DFT results

Compound	Space group	Case	Functional	Remark	Result
BaAl2Si3O4N4	Cmc21	(130) surface, ending in AlON2 over Si, from the bulk band edges	DFT-HSE06	-	surface ionization energy 6.62 eV
BiPdIn2S6	P2_1/m, monoclinic	-	r2SCAN+rVV10	-	nearest neighbours (Pd–S) 2.30 Å; nearest neighbours (In–S) 2.55 Å; nearest neighbours (Bi–S) 2.64 Å
CdZnSe2	Pmn2_1, orthorhombic	vacant Cd site	r2SCAN+rVV10 with HSE06 band edges	further charges may be stable	unpaired electrons (charge +2) 0.00; unpaired electrons (charge -1) 1; unpaired electrons (charge -2) 0.00
CoMnCrO4	P4_122, tetragonal	temp. 300 K	r2SCAN+U	-	frequency below which heat is carried (50%) 83 cm-1; frequency below which heat is carried (90%) 238 cm-1
Ta10PdPt	C2/m, monoclinic	-	EAM (force field)	doubtful: the cell and its end members may not have kept one structure	energy of mixing from Ta5Pd and Ta5Pt in the Cmmm structure 0.699 meV/atom
Y13Mg2	P-1, triclinic	-	DFT-r2SCAN	-	formation energy 0.03 eV per atom
CoPuF6	R-3, rhombohedral	-	r2SCAN+U	-	energy above hull 59 meV/atom; density 5.65 g/cm³; formation energy with spin-orbit coupling -3.294 eV/atom
KNp6O18	P1	-	r2SCAN+U	-	other spins edge below the valence band top 0.65 eV; other spins edge above the conduction band bottom 0.12 eV
T-YTaO4	I4_1/a, tetragonal	holes in the valence band	HSE06+SOC	-	Seebeck coefficient at 600 K (doping 1e+18 per cm³) 804 μV/K; Seebeck coefficient at 600 K (doping 1e+19 per cm³) 606 μV/K; Seebeck coefficient at 600 K (doping 1e+20 per cm³) 408 μV/K; Seebeck coefficient at 600 K (doping 1e+21 per cm³) 213 μV/K
ZrTaGa	Ima2, orthorhombic	-	DFT-r2SCAN	-	plasma frequency 3.11 eV; rms Fermi velocity 4.05 ×10⁵ m/s; resistivity times mean free path 22.1 ×10⁻¹⁶ Ω m²; lowest plasma frequency 2.68 eV; highest plasma frequency 3.78 eV; resistivity times mean free path along best axis 15.0 ×10⁻¹⁶ Ω m²
ErNi2B2 (3 1 0) surface	C2/c, monoclinic	outermost layer NiB2, subsurface Er	DFT-r2SCAN	-	surface energy 2.21 J/m²
Sc4Pd3Ag	P4/mmm, tetragonal	-	DFT-r2SCAN	-	mean interband ε2 from 800 to 2500 nm 9.6